Ru2RhAg in No. 156 by PET-OMat-S (machine-learned potential) → bulk modulus B0 197 GPa
In5GaAl4As2Sb8 in No. 5 by PET-OMAD-S (machine-learned potential) → isotropic shear modulus μ (Hill approximation) 23.08 GPa, polycrystalline Young's modulus (Hill) 59.56 GPa, maximum zone-centre vibrational frequency of the computational cell 319.4 cm-1, mixing enthalpy with respect to Imm2 Ga3Al2AsSb4 and Imm2 In3Al2AsSb4 3.013 meV atom⁻¹, ν (Hill average) 0.290, Vickers hardness HV from an empirical formula 3.485 GPa
SnSiGe in No. 51, 1 + 1 superlattice by PBE → calculated density 4.625 g/cm^3, avg. NN distance rNN 2.503 Å, cell length a 12.67 Å, unit-cell parameter b 4.158 Å, lattice parameter c 5.981 Å, mean interatomic distance between silicon and its 4 nearest neighbouring atoms 2.495 Å
PbGe3O8 in No. 71 by PBEsol → bulk modulus B0 192 GPa
CuSi4P3 in No. 38 by r²SCAN → calculated density 3.03 g/cm^3, energy above the lowest-energy combination of other phases 20 meV atom⁻¹, energy of cohesion 4.28 eV per atom
TaW2 in No. 139 by PBEsol → c13 192.6 GPa, c33 455.6 GPa, c44 122.5 GPa, ν (Hill average) 0.304, longitudinal sound speed in the polycrystalline material 4.943 km s⁻¹, isotropic aggregate VS 2.625 km s⁻¹
zinc-blende AlP by PBE → formation energy -0.68 eV per atom [lab value: formation enthalpy = -164.5 kJ/mol, or -0.8525 eV/atom (298 K, relative to white phosphorus)]
Ge3Si in P-4m2 by GFN1-xTB (tight binding) → theoretical E_gap 0.20 eV